Simulation summary

[r2SCAN+rVV10] non-crystalline (HfO2)0.76(SiO2)0.24 (remark: a learned potential made the glass): density = 7.666 g/cm³, Young's modulus = 126.117 GPa, mean coordination of the cations = 5.794, mean bond length = 2.024 Å, formation energy = -3.517 eV/atom
[r2SCAN] Co6H [P-31m, #162]: density = 8.94 g/cm³, cohesive energy = 4.34 eV/atom, states at Fermi level = 0.64 per eV per atom
[r2SCAN] chalcopyrite CdSnP2 [I-42d, #122]: density = 4.768 g/cm³, mean distance to the nearest neighbour = 2.537 Å, lattice constant a = 5.933 Å, lattice constant c = 11.60 Å, mean distance from the Cd site to its 4 nearest neighbours = 2.577 Å; vs experiment: density 4.86 g/cm³ (chalcopyrite, from lattice constants), a = 5.901, c = 11.514 Å (chalcopyrite, 298 K)
[r2SCAN+rVV10] C3H16F7N [P63]: density = 1.45 g/cm³
[r2SCAN] BaLa2S4 [I-42d, #122]: density = 5.01 g/cm³, energy above competing phases = 22 meV/atom, cohesive energy = 5.58 eV/atom; vs experiment: BaLa2S4 (Th3P4 type, I-43d): density 5.09 g/cm³ (X-ray density)
[r2SCAN+rVV10] YSb3Se6 [P21/m]: density = 5.40 g/cm³, cohesive energy = 3.63 eV/atom
[r2SCAN+rVV10] ordered Hg0.75Zn0.25S [P3_121, #152]: density = 7.62 g/cm³, energy above competing phases = 76 meV/atom, cohesive energy = 2.38 eV/atom
[r2SCAN+rVV10] Na6LiSc14As7S14 [R-3, #148]: density = 3.43 g/cm³, energy above competing phases = 45 meV/atom, cohesive energy = 4.99 eV/atom
[r2SCAN+rVV10] Pb5Po2Te2 [P4/nmm, #129]: density = 9.03 g/cm³, energy above competing phases = 60 meV/atom, cohesive energy = 3.11 eV/atom, states at Fermi level = 0.22 per eV per atom
[r2SCAN+rVV10] Bi2GeSe5 [Pnma, #62]: density = 6.84 g/cm³, energy above competing phases = 19 meV/atom, cohesive energy = 3.20 eV/atom
[r2SCAN+D4] S [Pa-3]: density = 2.14 g/cm³, energy above competing phases = 57 meV/atom; vs experiment: S (S8 molecular solid, Fddd): density 2.07 g/cm³ (298 K)
[r2SCAN+rVV10] non-crystalline (Ta2O5)0.83(Bi2O3)0.17 (remark: a learned potential made the glass): density = 7.767 g/cm³, Young's modulus = 80.416 GPa, mean coordination of the cations = 5.700, mean bond length = 2.022 Å, formation energy = -2.825 eV/atom